Simulation summary

At the r²SCAN level, Ge1 O4 Si1 (space group P3121) shows a strongest Raman line of 447 cm-1, a strongest Raman line percent of area of 56, a strongest Raman line efficiency of 120 ×10⁻⁹ per cm per sr, a total Raman efficiency of 210 ×10⁻⁹ per cm per sr and a mean electronic permittivity of 2.63.

According to r²SCAN, CdZnSi2As4 (space group I-4) has a strongest Raman line of 127 cm-1, a strongest Raman line percent of area of 26, a strongest Raman line efficiency of 1300 ×10⁻⁹ per cm per sr, a total Raman efficiency of 5100 ×10⁻⁹ per cm per sr and a mean electronic permittivity of 11.29.

According to r²SCAN, pyroxene-type BiGaO3 has a strongest Raman line of 124 cm-1, a strongest Raman line percent of area of 45, a strongest Raman line efficiency of 450 ×10⁻⁹ per cm per sr, a total Raman efficiency of 1000 ×10⁻⁹ per cm per sr and a mean electronic permittivity of 4.77.

According to r²SCAN, O4 Pt1 Sn1 (space group I41md) has a strongest Raman line of 703 cm-1, a strongest Raman line percent of area of 22, a strongest Raman line efficiency of 500 ×10⁻⁹ per cm per sr, a total Raman efficiency of 2200 ×10⁻⁹ per cm per sr and a mean electronic permittivity of 6.49.